Calculations on ZnGeO<sub>3</sub> (space group Amm2) with DFT (r2SCAN) yield a longest distance from Ge to its first shell of neighbours of 1.809 Å.